* InGaAs2 (space group R3m), on the lattice of InGaP2: DFT (PBEsol) (remark: doubtful: the gap is so narrow that the bands may be inverted) hole mass (harmonic mean over directions) 0.067 m_e